Computed values

formula & symmetry & method & remark & result \\
\hline
SrTiGeO₅ & P2₁/c, No. 14 & rigid-ion Morse (force field) & doubtful & unit cell volume 418.5 Å³; number of atoms in the cell 32 \\
Na₂HfCl₄Br₂ & I4/m, No. 87 & r2SCAN & - & unit cell volume (Z = 2) 523.0 Å³ \\
Sc5Ga2N7 & C2/m & r²SCAN+SOC & - & unit cell volume 304.9 Å³; number of atoms in the cell 28 \\
Pb₂ZrSnO₆ & Pmm2, No. 25 & SevenNet-l3i5 (machine-learned potential) & - & unit cell volume 147.5 Å³; number of atoms in the cell 10 \\
BI₃ & P6₃/m, No. 176 & r²SCAN+rVV10 & - & unit cell volume (Z = 2) 303.6 Å³ \\
Ba₂Pd₂Sn & Fdd2, No. 43 & r2SCAN & - & unit cell volume (Z = 8) 1141 Å³ \\
TiCo₂Ni & I-4m2, No. 119 & r2SCAN & doubtful & unit cell volume 93.52 Å³; number of atoms in the cell 8 \\
AgCoAl & I4mm, No. 107 & PBEsol & - & unit cell volume (Z = 2) 80.38 Å³ \\
LiSrCuO2 & P-1 & r2SCAN & - & unit cell volume 410.1 Å³; number of atoms in the cell 30 \\
TiWSi₄ & Amm2, No. 38 & SevenNet-0 (machine-learned potential) & - & unit cell volume (12 atoms) 169.5 Å³ \\
CsMg₆Ti₁₁Cd₃ZnB₃₀ & P3m1, No. 156 & r2SCAN & - & unit cell volume 551.7 Å³; number of formula units Z 1; volume per atom 10.61 Å³ \\
SrCdDySbO₆ & F-43m, No. 216 & MACE-MPA-0 (machine-learned potential) & - & unit cell volume (Z = 4) 579.6 Å³ \\